Computed values

Fr$_2$SbH [I4mm] by r2SCAN+rVV10 → volume of the conventional unit cell 390.7 Å³, number of atoms in the cell 8, volume per atom 48.84 Å³